DFT results

When SrSnGeSe3S (space group Ama2) is calculated with DFT (r2SCAN), the net magnetization is 0.00 Bohr magnetons per atom.

When OsSc2 (space group I4/mmm, No. 139) is calculated with DFT (r2SCAN), the net magnetization is 0.00 Bohr magnetons per atom.

We ran DFT (r2SCAN) on Ba2Cl2O4Zn3 (space group I4/mmm, No. 139) and found that its net magnetization is 0.00 Bohr magnetons per atom.

We ran vdW-DF-cx on AsBi (space group R3m, No. 160) and found that its net magnetization is 0.00 Bohr magnetons per atom.

We ran DFT (r2SCAN) on AsLi2Na (space group I-4m2, No. 119) and found that its net magnetization is 0.00 Bohr magnetons per atom.

We ran r2SCAN+rVV10 on CrVO3 (space group R3c) (remark: not the ground state) and found that its net magnetization is 1.00 Bohr magnetons per atom.

We ran r2SCAN+rVV10 on TlCaYSe3 (space group Imm2) and found that its net magnetization is 0.00 Bohr magnetons per atom.

When Ca2Pt3 (space group Cmce) is calculated with DFT (r2SCAN), the net magnetization is 0.00 Bohr magnetons per atom.

We ran DFT (PBEsol) on CoPdNi (space group P3m1) (+3% biaxial strain in the (11-20) plane) and found that its net magnetization is 0.92 Bohr magnetons per atom.

We ran r2SCAN+rVV10 on h-BN-type MgO and found that its net magnetization is 0.00 Bohr magnetons per atom.

When CuGePSe (space group R3m, No. 160) is calculated with DFT (r2SCAN), the net magnetization is 0.00 Bohr magnetons per atom.

We ran DFT (r2SCAN) on BaY2CuO5 (space group Pnma) and found that its net magnetization is 0.00 Bohr magnetons per atom.

When α-O2Pt (space group P63mc, No. 186) is calculated with optB86b-vdW, the net magnetization is 0.00 Bohr magnetons per atom.

We ran r2SCAN+rVV10 on As2Be3 (space group Pn-3m, No. 224) and found that its net magnetization is 0.00 Bohr magnetons per atom.

When WFeGe (space group F-43m) is calculated with DFT (r2SCAN), the net magnetization is 0.00 Bohr magnetons per atom.

When B4Rh4Sr2Tc (space group Fmmm, No. 69) is calculated with DFT (PBEsol) (remark: the magnetic order is undecided), the net magnetization is 0.00 Bohr magnetons per atom.

When Lu2O5Ti (space group C2/c, No. 15) is calculated with DFT (r2SCAN), the net magnetization is 0.00 Bohr magnetons per atom.

We ran DFT (PBE) on AcCs3I6 (space group R-3c, No. 167) and found that its net magnetization is 0.00 Bohr magnetons per atom.

When B3S10Tl3 (space group P-1, No. 2) is calculated with DFT (r2SCAN), the net magnetization is 0.00 Bohr magnetons per atom.

When Pd2ScY (space group Fm-3m, No. 225) is calculated with DFT (PBE), the net magnetization is 0.00 Bohr magnetons per atom.

When CsSe3YZn (space group Cmcm, No. 63) is calculated with DFT (r2SCAN), the net magnetization is 0.00 Bohr magnetons per atom.

When PPt6Sb2 (space group I4/mmm, No. 139) is calculated with DFT (PBE), the net magnetization is 0.00 Bohr magnetons per atom.

When IrSn2 (space group I4/mmm, No. 139) is calculated with DFT (r2SCAN), the net magnetization is 0.00 Bohr magnetons per atom.

When N4NbRaV (space group I4mm, No. 107) is calculated with DFT (r2SCAN), the net magnetization is 0.00 Bohr magnetons per atom.